Computed values

According to r2SCAN meta-GGA, InIrO4 (space group P2/c) has a N(EF) of 0.37 per eV per atom.
According to DFT (PBEsol), NiPtCo6 (space group P4/nmm) has an atomic volume of 11.0 A^3/atom.
At the r2SCAN shifted to the HSE06 gap level, Th3As2N2 (space group C2/m) shows a calculated E_onset − Eg of 0.42 eV, a direct absorption edge (α = 10 μm⁻¹) of 1.62 eV, a 589 nm absorption coefficient due to k-conserving transitions of 21 per μm and a maximum theoretical PV efficiency for a 0.5-micrometer-thick absorber (direct absorption only) of 20.3 %.
At the MACE-MPA-0 (machine-learned potential) level, Li2BeSnS4 (space group I-4) shows an E_f of -0.96 eV atom⁻¹.
According to r2SCAN+rVV10, NiBTe3 (space group P-3m1, trigonal) has a magnetic moment of 0.00 μ_B/atom.
According to DFT (PBEsol), Sc2GeSnO6 (space group R3) has a low-frequency dielectric constant of 39.4.
At the HSE06 hybrid DFT level, Ba6PoO8 (space group Fm-3m) shows a calculated bandgap of 3.23 eV.
At the r2SCAN meta-GGA level, Li5MgMn2N3S (space group Pc) shows a bulk modulus of 73 GPa.
At the r2SCAN meta-GGA level, SrNiPaS3 (space group Cmcm, orthorhombic) shows a m*_DOS (electrons) of 2.2 m_0, a Nc at 300 K of 8e+19 cm^-3, a spacing of the two lowest conduction bands in the spin channel of the CBM of 0.00 eV, an effective hole mass of 1.6 m_0, a density-of-states mass md* for holes of 2.9 m_0 and a NV (300 K) of 1.3e+20 cm^-3.
According to HSE06 hybrid DFT, K2CaZrSe4 (space group P2/m, monoclinic) has a calculated bandgap of 1.60 eV.
According to r2SCAN meta-GGA, non-crystalline Co–Fe–Zr–B (55 at.% Co, 21 at.% Fe, 14 at.% Zr and 10 at.% B) (remark: a learned potential made the glass; this method failed its lab check) has a vibrational thermal conductivity at 300 K of 0.80 W/(m·K).
At the r2SCAN meta-GGA level, Ti6SiC4 (space group Cmcm, orthorhombic) shows a Drude plasma energy ħΩ_p of 3.00 eV, a Fermi velocity vF (rms) of 3.65 ×10⁵ m/s, an interconnect figure of merit ρλ of 20.8 ×10⁻¹⁶ Ω m², a lowest Drude plasma frequency of 2.29 eV, a largest principal value of ωp of 3.73 eV and a ρ0λ along the best axis of 13.7 ×10⁻¹⁶ Ω m².
At the r2SCAN meta-GGA level, YAg (space group Pm-3m, cubic) (remark: doubtful: two programs disagree under PBEsol) shows an electrical resistivity at 300 K of 17.4 μΩ-cm.
According to r2SCAN meta-GGA, EuAmZr2O7 (space group Imma, orthorhombic) has a calculated insulating-spin bandgap of 3.92 eV.
At the r2SCAN meta-GGA level, La2GeI2 (space group P-3m1, trigonal) shows a r2SCAN-calculated gap in the absence of spin-orbit effects of 0.57 eV.
At the OFR2 level, antimony on the tin site (SbSn) in Pd5SnP (space group P4/mmm, tetragonal) (site fraction 1/4) (remark: doubtful: it includes the strain energy of another functional's geometry) shows a substitution energy of 0.64 eV.